{"compound": "tetragonal CsLiHgTe₂", "space_group": "I-4m2", "system": "Li-on-Hg antisite defect, growth conditions most conducive to defect formation", "method": "r2SCAN+rVV10 with HSE06 band edges", "remark": "further charges may be stable", "formation energy with Fermi level at valence band top (charge +1) [eV]": 0.59, "formation energy with Fermi level at valence band top (charge -1) [eV]": 0.69}
{"compound": "monoclinic CsTlSiTe₂S", "space_group": "C2/m", "method": "r2SCAN+rVV10", "electrons per atom (filled shells, Te 5s)": 1.8, "band centre from the valence band top (filled shells, Te 5s) [eV]": -10.08, "electrons per atom (filled shells, Te 5p)": 4.5, "band centre from the valence band top (filled shells, Te 5p) [eV]": -1.35, "electrons per atom (filled shells, S 3p)": 4.7, "band centre from the valence band top (filled shells, S 3p) [eV]": -3.39}
{"compound": "InGaSe2", "system": "sheet, two layers, turned 180°, Se over a hollow", "method": "HSE06+D3(BJ)", "computed band gap [eV]": 1.88}
{"compound": "orthorhombic VW₂CN₂", "space_group": "Amm2", "system": "constrained to the NbW₂CN₂ lattice", "method": "DFT (PBEsol)", "density of states within about 0.2 eV of the Fermi level [states/eV per atom]": 0.391, "Drude plasma energy (mean over directions) [eV]": 4.053, "resistivity times mean free path, ρλ (mean over directions) [10⁻¹⁶ Ω m²]": 12.47}
{"compound": "tetragonal Mg₂ZnAsN", "space_group": "P4/mmm", "method": "r2SCAN meta-GGA", "hole mass (in the ab plane) [m_e]": 0.30, "hole mass (along c) [m_e]": 0.45}
{"compound": "Ag3NbO4", "space_group": "P-1", "method": "r2SCAN meta-GGA", "shear modulus [GPa]": 9, "Young's modulus [GPa]": 25}
{"compound": "MgNbFe4", "space_group": "F-43m", "method": "r2SCAN + spin-orbit coupling", "orbital moments (spins along a, Nb) [μB]": -0.026, "orbital moments (spins along a, Fe) [μB]": 0.043}
{"compound": "triclinic CaHfSe₃", "space_group": "P-1", "method": "r2SCAN meta-GGA", "remark": "without LO-TO splitting", "highest zone-center phonon frequency [cm⁻¹]": 224}
{"compound": "tetragonal potassium perrhenate (KReO₄)", "space_group": "I4₁/a", "system": "mobile holes (h⁺)", "method": "r2SCAN + spin-orbit coupling", "remark": "The holes are so heavy that they may hop rather than move in bands, which the calculation assumes", "Seebeck coefficient at 900 K (doping 1e+18 per cm³) [μV/K]": 908, "Seebeck coefficient at 900 K (doping 1e+19 per cm³) [μV/K]": 710, "Seebeck coefficient at 900 K (doping 1e+20 per cm³) [μV/K]": 511, "Seebeck coefficient at 900 K (doping 1e+21 per cm³) [μV/K]": 313}
{"compound": "monoclinic Cs₃Pm₂BiS₆", "space_group": "C2/m", "method": "r2SCAN+rVV10", "electrons per atom (filled shells, S 3p)": 4.9, "band centre from the valence band top (filled shells, S 3p) [eV]": -1.35}
{"compound": "monoclinic LiCuAsP₃", "space_group": "P2₁", "system": "temperature: 300", "method": "r2SCAN+rVV10", "lattice thermal conductivity in its best direction at 300 K by the Boltzmann equation in r2SCAN [W/(m K)]": 5.21, "mean lattice thermal conductivity with one isotope of each element at 300 K by the Boltzmann equation in r2SCAN [W/(m K)]": 4.24, "share of the heat-carrying phonons' scattering that is by four-phonon collisions at 300 K by the Boltzmann equation in r2SCAN [%]": 5.2, "free path beyond which half of the heat is carried at 300 K by the Boltzmann equation in r2SCAN [nm]": 64.9, "lattice thermal conductivity along a at 300 K by the Boltzmann equation in r2SCAN [W/(m K)]": 3.00, "lattice thermal conductivity along b at 300 K by the Boltzmann equation in r2SCAN [W/(m K)]": 4.57}
{"compound": "cubic IrPS", "space_group": "P2₁3", "system": "Br replacing S", "method": "DD-RSH-CAM", "transition level above valence band (+1/0) [eV]": 2.20, "transition level below conduction band (+1/0) [eV]": 0.32, "transition level above valence band (0/-1) [eV]": 2.52, "transition level below conduction band (0/-1) [eV]": 0.01}